Simulation summary

Au2Bi3 [C2/c] | r2SCAN+rVV10 | DOS(E_F) (with SOC) 0.36 per eV per atom
SrLa3Bi4 [P2/c] | r2SCAN+rVV10 | DOS(E_F) (with SOC) 0.42 per eV per atom
K2BiO3 [C2/m] | r²SCAN | DOS(E_F) (with SOC) 0.07 per eV per atom
SrNi2Sn2 [C2/m] | r²SCAN | DOS(E_F) (with SOC) 0.53 per eV per atom
CsCl-type HfPd | r²SCAN | DOS(E_F) (with SOC) 0.79 per eV per atom
Bi6RuO12 [P-1] | r²SCAN | DOS(E_F) (with SOC) 0.17 per eV per atom
LaScMgPt2 [I-4m2] | r²SCAN | DOS(E_F) (with SOC) 0.68 per eV per atom | spin-orbit-corrected cohesive energy E_coh 5.01 eV atom⁻¹
MgRhSb [F-43m] | r²SCAN | DOS(E_F) (with SOC) 0.56 per eV per atom
Zr3Cu4Sn4 [I-42m] | r²SCAN | DOS(E_F) (with SOC) 0.03 per eV per atom
TaW3 [R-3m] | r²SCAN | DOS(E_F) (with SOC) 0.32 per eV per atom | spin-orbit-corrected cohesive energy E_coh 7.66 eV atom⁻¹
Sr2CaLaTe4 [P2/m] | r2SCAN+rVV10 | DOS(E_F) (with SOC) 0.30 per eV per atom
YMgSn [Pnma] | r²SCAN | DOS(E_F) (with SOC) 0.45 per eV per atom
Sr2AgAu3Ge4 [P-4m2] | r²SCAN | DOS(E_F) (with SOC) 0.35 per eV per atom
Fe2RhAu [I4/mmm] | r²SCAN | DOS(E_F) (with SOC) 0.60 per eV per atom
UBiSb [P4/nmm] | r2SCAN+rVV10 | DOS(E_F) (with SOC) 0.58 per eV per atom
Hf2FeCu [Fm-3m] | r²SCAN | DOS(E_F) (with SOC) 0.60 per eV per atom | spin-orbit-corrected cohesive energy E_coh 5.26 eV atom⁻¹
Ba6AsTe2Br3 [C2/m] | r2SCAN+rVV10 | DOS(E_F) (with SOC) 0.36 per eV per atom
Ca2RhIrSi2 [Ibam] | r²SCAN | DOS(E_F) (with SOC) 0.45 per eV per atom | spin-orbit-corrected cohesive energy E_coh 5.06 eV atom⁻¹
Fe2Rh5Pt [I4/mmm] | r²SCAN | DOS(E_F) (with SOC) 0.73 per eV per atom | spin-orbit-corrected cohesive energy E_coh 5.23 eV atom⁻¹
VCoPt [Cmcm] | r²SCAN | DOS(E_F) (with SOC) 0.90 per eV per atom | spin-orbit-corrected cohesive energy E_coh 5.14 eV atom⁻¹
Pt2RhGe [Fmmm] | r²SCAN | DOS(E_F) (with SOC) 0.80 per eV per atom
Ni4AuSe8 [F-43m] | r²SCAN | DOS(E_F) (with SOC) 0.63 per eV per atom
Y6As2Te3S [C2/m] | r2SCAN+rVV10 | DOS(E_F) (with SOC) 0.33 per eV per atom
Ti6Pt7Ga16 [Fm-3m] | r²SCAN | DOS(E_F) (with SOC) 0.36 per eV per atom
Cs2Mg5Sn3 [I4/mmm] | r²SCAN | DOS(E_F) (with SOC) 0.30 per eV per atom
Ag4PuF10 [I4/m] | r²SCAN | DOS(E_F) (with SOC) 0.66 per eV per atom
SrCoIrB2 [I-4m2] | r²SCAN | DOS(E_F) (with SOC) 0.17 per eV per atom
CuPt3O6 [Cmmm] | r²SCAN | DOS(E_F) (with SOC) 0.16 per eV per atom | spin-orbit-corrected cohesive energy E_coh 4.30 eV atom⁻¹
Sc3Au2Ga [P4/mmm] | r²SCAN | DOS(E_F) (with SOC) 0.56 per eV per atom
PtIrTe4 [P2/m] | r2SCAN+rVV10 | DOS(E_F) (with SOC) 0.24 per eV per atom
Ca2Pt2InGe3 [Cm] | r²SCAN | DOS(E_F) (with SOC) 0.35 per eV per atom
Ba2InBi4 [I4/mmm] | r2SCAN+rVV10 | DOS(E_F) (with SOC) 0.46 per eV per atom